Simulation summary

When LaYGaSi (F-43m) is calculated with HSE12, the density of states within about 0.2 eV of the Fermi energy is 0.434 states/eV per atom, the mean Fermi speed is 6.155 10⁵ m/s, the stiffness matrix element C11 is 53.70 GPa, the stiffness matrix element C12 is 72.73 GPa and the stiffness matrix element C44 is 21.23 GPa.
We ran LDA on Ca2NiP (Amm2) and found that its density of states within about 0.2 eV of the Fermi energy is 0.620 states/eV per atom and its mean Fermi speed is 2.622 10⁵ m/s.
When CoPdAgIn (Pmmm) (+3% shear strain between [001] and [010]) is calculated with AM05+SOC, the density of states within about 0.2 eV of the Fermi energy is 1.081 states/eV per atom, the maximum site-projected spin moment is 1.380 μ_B and the magnitude of the largest atomic orbital magnetic moment is 0.144 μ_B.
When Ru3Ni2Al5 (P4/mmm) is calculated with HSE06, the density of states within about 0.2 eV of the Fermi energy is 0.320 states/eV per atom.